Cu5Ge2S7 (C2, monoclinic); r2SCAN; shear modulus 35.7 GPa; Young's modulus 93.9 GPa; Poisson ratio 0.32; density 4.51 g/cm³; hydrostatic bulk modulus 84.8 GPa; universal anisotropy index 0.89
titanium nitride on top of InAlAs2(110); r2SCAN with HSE06 band edges (remark: this method failed a lab check: a barrier's change between two contacts on one III–V crystal; this method failed a lab check: a barrier's change between two nitrides or other such compounds on Si or Ge); electron barrier 0.36 eV; hole barrier 1.00 eV
Ni3Hf7S14 (P-3), temperature: 300, bands: hse06, doping: 20; Boltzmann transport at a constant relaxation time (r2SCAN's bands fitted to HSE06's, with spin-orbit coupling); Seebeck coefficient with 10²⁰ electrons per cm³ at 300 K from the bands alone -126 μV/K; conductivity mass with 10²⁰ electrons per cm³ at 300 K 0.43 mₑ; complexity factor with 10²⁰ electrons per cm³ at 300 K 3.8; peak power factor with electrons at 300 K for 10 fs 10.7 μW/(cm K²); peak power factor with electrons at 300 K for 10 fs along the best axis 13.4 μW/(cm K²); ratio of the best axis's peak power factor with electrons at 300 K to the worst axis's at that doping 1.4
HgPtCl6 (C2/m, monoclinic), +1.5% uniaxial strain along [001]; MACE-MPA-0+D3(BJ) (machine-learned potential); energy relative to the unstrained cell 0.388 meV/atom; uniaxial stress, positive in tension 0.322 GPa
Hf4GaGe (I422, tetragonal); r2SCAN; nearest neighbours (Ga–Ge) 2.63 Å; nearest neighbours (Hf–Ga) 2.84 Å
Co2Ni3Pt5Cu6 (P1), P1 order with 41% unlike pairs; BEEF-vdW (remark: doubtful: it includes the strain energy of another functional's geometry); energy relative to the P1 order with 59% unlike pairs 30.62 meV/atom
a-Si0.7Nd0.3O1.85/4H-SiC; r2SCAN with hybrid band edges (remark: a learned potential made the glass; this method failed a lab check: barrier for electrons; 4f levels left out); electron barrier 2.37 eV
Cs2CaCd2S4 (C2/m, monoclinic), +1.2% uniaxial strain along [100]; r2SCAN (remark: without LO-TO splitting); top optical phonon 293 cm⁻¹
Cu5Mn2(PO4)4(OH)2 (P-1); r2SCAN+U; elastic constant (C11) 171 GPa; elastic constant (C12) 85.5 GPa; elastic constant (C13) 87.0 GPa; elastic constant (C22) 169 GPa; elastic constant (C23) 81.8 GPa; elastic constant (C33) 151 GPa
ZnIr2Se4 (Fd-3m), (111) surface; r2SCAN+rVV10; surface energy 1.1 J/m²
Ge5Te6 (R-3m, rhombohedral), +1% biaxial strain in the (0001) plane; rev-vdW-DF2; volume 27 Å³ per atom
Mg4Pt2Ag3 (C2/m, monoclinic); r2SCAN; elastic constant (C46) -28.6 GPa
Mg13Se7S6 (R-3, rhombohedral); HSE06; calculated least direct gap 3.23 eV
La2Ir4InSb3 (P-4m2); r2SCAN; unscreened plasma energy of free electrons 3.39 eV; least unscreened plasma energy over polarisations 2.72 eV; lowest plasmon 15.79 eV; sunlight absorbed by an opaque piece 50 %; daylight through a 10 nm film 29 %; width of hyperbolic range 0.00 eV
Y4Rh7Si6 (Im-3m, cubic); r2SCAN; states at the Fermi level 0.51 per eV per atom
Se2O2F2 (C2, monoclinic); r2SCAN+rVV10 and r2SCAN (remark: signs depend on the cell's orientation); piezoelectric strain coefficient (d34) 18.2 pC/N; piezoelectric strain coefficient (d36) -1.9 pC/N
HfNb3PtIn (P1, triclinic); r2SCAN; energy of formation -0.3 eV per atom
MgTi2Pd9 (P4/mmm, tetragonal); r2SCAN; shear modulus 68.6 GPa; Young's modulus 182 GPa; Poisson ratio 0.32; density 10 g/cm³; hydrostatic bulk modulus 172 GPa; universal anisotropy index 1.2
Ti2NbAl3 (Cmmm, orthorhombic), point defect Zn_Al (next to 4 Al, 2 Nb and 6 Ti), 1 in 18; r2SCAN+SOC; density of states within about 0.4 eV of the Fermi level 0.640 states/eV per atom
In3Al2AsSb4 (R3m, rhombohedral), -1% biaxial strain in the (0001) plane; r2SCAN; lowest optical phonon at the zone centre (negative if imaginary) 28.71 cm⁻¹
PbCdNiF6 (P-31c, trigonal); r2SCAN+U shifted to the HSE06 gap; refractive index at long wavelengths 1.63; electronic permittivity 2.65; refractive index at 589 nm 1.65; birefringence at long wavelengths 0.010; birefringence at 589 nm 0.010; Abbe number 41
tetragonal yttrium orthotantalate (I41/a, tetragonal); r2SCAN shifted to the HSE06 gap; refractive index at long wavelengths 2.02; electronic permittivity 4.08; refractive index at 589 nm 2.05; birefringence at long wavelengths 0.060; birefringence at 589 nm 0.064; Abbe number 46
CuAgZn3 (Pnma, orthorhombic); r2SCAN; electrons per atom (filled shells, Cu 3d) 9.8; band centre from the Fermi level (filled shells, Cu 3d) -3.39 eV; electrons per atom (filled shells, Ag 4d) 9.8; band centre from the Fermi level (filled shells, Ag 4d) -5.75 eV; electrons per atom (filled shells, Zn 3d) 10; band centre from the Fermi level (filled shells, Zn 3d) -7.90 eV
stannite Cu2HgSiTe4, point defect F_Te; HSE06; transition level above valence band (+1/0) 0.84 eV; transition level below conduction band (+1/0) 0.00 eV
Mg3Ag2Zn4 (C2/m, monoclinic); r2SCAN; unscreened plasma energy of free electrons 6.16 eV; least unscreened plasma energy over polarisations 4.47 eV; lowest plasmon 10.88 eV; plasmonic quality −ε1/ε2 at 633 nm 0.67; sunlight absorbed by an opaque piece 25 %; daylight through a 10 nm film 14 %
Sn5S6Se4 (C2/m), sheet, 2 layers; HISS; surface ionization energy 7.1 eV
KTl2LaBr6 (P21/c, monoclinic); r2SCAN+rVV10; mean Bader charge (K) 0.84 e; mean Bader charge (Tl) 0.70 e; mean Bader charge (La) 2.01 e; mean Bader charge (Br) -0.71 e
tetragonal palladium monosulfide; r2SCAN + spin-orbit coupling (remark: The undoped crystal's own electrons and holes change the coefficient by 10 μV/K or more up to 10¹⁹ per cm³ at 300 K, up to 10²⁰ at 600 K and up to 10²¹ at 900 K, and the second set's often at heavier doping and lower temperature too. Those values, of which some even have their sign reversed, hang on the gap, and on giving electrons and holes the same relaxation time. r2SCAN usually makes a gap too narrow. HSE06 gives these bands a gap of 0.87 eV); undoped Seebeck coefficient (a, 300 K) -154 μV/K; undoped Seebeck coefficient (a, 600 K) -116 μV/K; undoped Seebeck coefficient (a, 900 K) -113 μV/K; undoped Seebeck coefficient (c, 300 K) -126 μV/K; undoped Seebeck coefficient (c, 600 K) -83 μV/K; undoped Seebeck coefficient (c, 900 K) -81 μV/K
Rb2Ca3Si4Te4O24 (0001) (R-3, rhombohedral); r2SCAN+rVV10; surface semilocal ionisation energy 2.72 eV; surface semilocal electron affinity -1.46 eV
Ca3Mg5Si8O24 (P1, triclinic); r2SCAN; elastic constant (C45) 0.1 GPa; elastic constant (C46) 0.5 GPa; elastic constant (C56) 6.1 GPa
amorphous SiZnOx (Si:Zn = 68:32); r2SCAN+rVV10 (remark: a learned potential made the glass); mean Born charge (O) -1.67 e; mean Born charge (Si) 3.18 e; mean Born charge (Zn) 1.99 e
SrCaMgSbAs (Cmc21, orthorhombic); r2SCAN+rVV10; quadrupole coupling size (As) 40.9 MHz; highest NQR line (As) 20.5 MHz